formula, symmetry, theory, lowest optical phonon frequency at Γ (imaginary shown as negative) [1/cm], orientation-averaged phonon thermal conductivity at 300 K [W/m·K], in-plane (⊥ c) lattice thermal conductivity at 300 K [W/m·K], Tr(κL)/3 at 300 K with zero isotopic mass variance [W/m·K]
AlGa3InSb5, R3m, DFT-r2SCAN, 30.80, 15.79, 18.27, 16.02